Simulation summary

r2SCAN meta-GGA predicts that Hf2SnB (P63/mmc) has an energy above hull of 72 meV/atom, a cohesive energy of 6.18 eV/atom, a states at Fermi level of 0.25 per eV per atom, an unenhanced Sommerfeld coefficient of 2.36 mJ/(mol K²), a density of 10.84 g/cm³ and a formation energy with spin-orbit coupling of -0.639 eV/atom.
r2SCAN meta-GGA predicts that tetragonal ScFe₂P₂ (I4/mmm) has an energy above hull of 25 meV/atom, a cohesive energy of 4.87 eV/atom, a states at Fermi level of 0.46 per eV per atom, an unenhanced Sommerfeld coefficient of 5.35 mJ/(mol K²) and a density of 5.75 g/cm³.
r2SCAN meta-GGA gives hexagonal YPd₃ (P6₃/mmc) an energy above hull of 27 meV/atom, a cohesive energy of 4.96 eV/atom, a states at Fermi level of 0.28 per eV per atom, an unenhanced Sommerfeld coefficient of 2.60 mJ/(mol K²) and a density of 9.78 g/cm³. In experiments on YPd3 (Pm-3m), the Sommerfeld coefficient is 3.5 mJ/(mol K²).
r2SCAN meta-GGA gives rhombohedral PdAuSe₂ (R3̄m) an energy above hull of 86 meV/atom, a cohesive energy of 3.32 eV/atom, a states at Fermi level of 0.52 per eV per atom, an unenhanced Sommerfeld coefficient of 4.88 mJ/(mol K²), a density of 8.26 g/cm³ and a formation energy with spin-orbit coupling of -0.163 eV/atom.
r2SCAN meta-GGA predicts that BaNiSi2 (Pmmn) has an energy above hull of 0.0 meV/atom, a cohesive energy of 4.58 eV/atom, a states at Fermi level of 0.40 per eV per atom, an unenhanced Sommerfeld coefficient of 3.76 mJ/(mol K²) and a density of 5.06 g/cm³.
r2SCAN meta-GGA gives Ca4InSnN2 (Amm2) an energy above hull of 11 meV/atom, a cohesive energy of 3.82 eV/atom, a states at Fermi level of 0.20 per eV per atom, an unenhanced Sommerfeld coefficient of 3.76 mJ/(mol K²), a density of 4.03 g/cm³ and a formation energy with spin-orbit coupling of -0.871 eV/atom.
r²SCAN+U predicts that trigonal CoPt₂O₆ (P3̄1m) has an energy above hull of 99 meV/atom, a states at Fermi level of 0.19 per eV per atom, an unenhanced Sommerfeld coefficient of 3.96 mJ/(mol K²), a density of 9.38 g/cm³ and a formation energy with spin-orbit coupling of -0.746 eV/atom.
r2SCAN meta-GGA predicts that MnZr5N6 (C2/m) has an energy above hull of 18 meV/atom, a cohesive energy of 6.76 eV/atom, a states at Fermi level of 0.29 per eV per atom, an unenhanced Sommerfeld coefficient of 8.0 mJ/(mol K²) and a density of 6.93 g/cm³.
r2SCAN meta-GGA predicts that rhombohedral LaAuAl₄Si₂ (R3̄m) has an energy above hull of 0.0 meV/atom, a cohesive energy of 4.37 eV/atom, a states at Fermi level of 0.22 per eV per atom, an unenhanced Sommerfeld coefficient of 4.16 mJ/(mol K²), a density of 5.08 g/cm³ and a formation energy with spin-orbit coupling of -0.501 eV/atom.
r2SCAN meta-GGA predicts that tetragonal BaAlSn₃ (I4mm) has an energy above hull of 58 meV/atom, a cohesive energy of 3.44 eV/atom, a states at Fermi level of 0.35 per eV per atom, an unenhanced Sommerfeld coefficient of 4.10 mJ/(mol K²), a density of 5.81 g/cm³ and a formation energy with spin-orbit coupling of -0.360 eV/atom.
r2SCAN meta-GGA gives tetragonal Y₂Pd₄InSi₃ (P4̄m2) an energy above hull of 67 meV/atom, a cohesive energy of 4.97 eV/atom, a states at Fermi level of 0.47 per eV per atom, an unenhanced Sommerfeld coefficient of 11.0 mJ/(mol K²) and a density of 7.36 g/cm³.
r2SCAN meta-GGA predicts that monoclinic Sr₈Cu₂Au (C2/m) has an energy above hull of 64 meV/atom, a cohesive energy of 2.45 eV/atom, a states at Fermi level of 0.74 per eV per atom, an unenhanced Sommerfeld coefficient of 19.2 mJ/(mol K²), a density of 3.54 g/cm³ and a formation energy with spin-orbit coupling of -0.128 eV/atom.
r²SCAN+rVV10 gives tetragonal Ca₂BiAs (P4/mmm) an energy above hull of 123 meV/atom, a cohesive energy of 3.51 eV/atom, a states at Fermi level of 0.40 per eV per atom, an unenhanced Sommerfeld coefficient of 3.76 mJ/(mol K²), a density of 5.67 g/cm³ and a formation energy with spin-orbit coupling of -0.996 eV/atom.
r2SCAN meta-GGA predicts that hexagonal CaFe₃Si₂ (P6₃/mmc) has an energy above hull of 16 meV/atom, a cohesive energy of 4.57 eV/atom, a states at Fermi level of 0.46 per eV per atom, an unenhanced Sommerfeld coefficient of 6.54 mJ/(mol K²) and a density of 4.65 g/cm³.
r2SCAN meta-GGA predicts that tetragonal Sr₂MgAu₄Si₃ (P4̄m2) has an energy above hull of 41 meV/atom, a cohesive energy of 3.87 eV/atom, a states at Fermi level of 0.42 per eV per atom, an unenhanced Sommerfeld coefficient of 10.0 mJ/(mol K²), a density of 8.66 g/cm³ and a formation energy with spin-orbit coupling of -0.598 eV/atom.
r2SCAN meta-GGA gives HfNiSi2 (Immm) an energy above hull of 31 meV/atom, a cohesive energy of 5.77 eV/atom, a states at Fermi level of 0.46 per eV per atom, an unenhanced Sommerfeld coefficient of 4.36 mJ/(mol K²), a density of 8.70 g/cm³ and a formation energy with spin-orbit coupling of -0.679 eV/atom.